Calculated properties

formula & symmetry & case & functional & remark & result \\
\hline
monoclinic intermetallic Mg3Au4Al2 & C2/m & - & r²SCAN & - & width of hyperbolic range 0.00 eV; mean interband ε2 from 800 to 2500 nm 44 \\
monoclinic CuRh2Se4 (copper rhodium selenide) & C2/m & - & r²SCAN & - & mean Bader basin volume (Cu) 11.5 Å³; mean Bader basin volume (Rh) 15.4 Å³; mean Bader basin volume (Se) 22.1 Å³ \\
hexagonal Al4SiC4 & - & - & the study of doping limits (r2SCAN, against HSE06's band edges) & - & n-type doping limit below the conduction-band bottom 0.80 eV; p-type doping limit above the valence-band top 1.20 eV; lower doping limit 0.80 eV \\
tetragonal intermetallic SrRh2Al2(100) surface & P4/nmm & thickness t = 8.6 Å & PBEsol & - & surface energy 1.41 J/m² \\
amorphous Al52Hf38Si10 oxynitride with 50% N & - & - & r2SCAN+rVV10 & a learned potential made the glass & density 6.20 g/cm³ \\
monoclinic K2LiBO3 & C2 & - & r²SCAN & - & elastic constant (C44) 11.8 GPa; elastic constant (C55) 24.2 GPa; elastic constant (C66) 33.3 GPa; elastic constant (C15) -12.3 GPa; elastic constant (C25) -3.3 GPa; elastic constant (C35) -7.1 GPa \\
double perovskite Ba2CoReO6 & - & - & r2SCAN+U & - & quadrupole coupling size (Co) 89.6 MHz; highest NQR line (Co) 19.2 MHz; field gradient Vzz (O) 4.37 ×10²¹ V/m²; field gradient's asymmetry (O) 0.40; quadrupole coupling size (O) 2.71 MHz; highest NQR line (O) 0.789 MHz \\
tetragonal BaYCuFeO5 & P4mm & - & PBEsol+U & - & static dielectric constant 21.0 \\
orthorhombic intermetallic Nb4AgPd & Cmmm & - & HSE06 & - & density of states within about 0.4 eV of the Fermi level 0.525 states/eV per atom; highest zone-centre vibration of the computed cell 252.9 cm⁻¹; energy of mixing from Nb2Pd and Nb2Ag in the Fmmm structure -1.975 meV/atom \\
orthorhombic La2Pd3Si5 (lanthanum palladium silicide) & Ibam & - & r²SCAN & - & field gradient Vzz (La) -3.76 ×10²¹ V/m²; field gradient's asymmetry (La) 0.75; quadrupole coupling size (La) 18.7 MHz; highest NQR line (La) 3.77 MHz \\
tetragonal Ba2Ti2Fe2As4O & I4/mmm & - & r²SCAN & - & electrons per atom (filled shells, Ba 5p) 6.0; band centre from the Fermi level (filled shells, Ba 5p) -14.11 eV; electrons per atom (filled shells, Ti 3d) 2.7; band centre from the Fermi level (filled shells, Ti 3d) -2.82 eV; electrons per atom (filled shells, Fe 3d) 6.7; band centre from the Fermi level (filled shells, Fe 3d) -2.84 eV \\
monoclinic intermetallic La2Y3In4 & P2_1/c & - & r²SCAN & - & mean Bader charge (La) 1.37 e; mean Bader charge (Y) 1.51 e; mean Bader charge (In) -1.82 e \\
rhombohedral LiLuSi2O6 & R-3 & - & WC & - & calculated band gap 4.62 eV \\
orthorhombic intermetallic TaRu4Al3 & Pmmm & - & SevenNet-0 (machine-learned potential) & - & shear modulus (Hill average) 64.59 GPa; Young's modulus (Hill average) 175.6 GPa; Poisson's ratio (Hill average) 0.359; longitudinal speed of sound in a polycrystal 5.502 km/s; transverse speed of sound in a polycrystal 2.577 km/s; elastic Debye temperature 356.5 K \\
triclinic CuC5N2H5I & P-1 & - & r2SCAN+rVV10 & - & electron mass within layers 2.5 m_e; electron density of states mass 5.0 m_e; effective density of conduction states at 300 K 2.8e+20 per cm³; distance to the next conduction band 1.10 eV; hole mass 4.1 m_e; hole mass within layers 4.6 m_e \\
monoclinic HfTaSe2Te2 & C2/m & - & r2SCAN+D3(BJ) & - & volume 26.1 Å³ per atom \\